When C7H7BrN2O in P-1 is calculated with r²SCAN+rVV10, the bulk modulus K is 14 GPa.